First-principles data

Task: estimate the PBEsol result for Hf2PdS6 in P-1.
Answer: unit cell volume (9 atoms) 182.2 Å³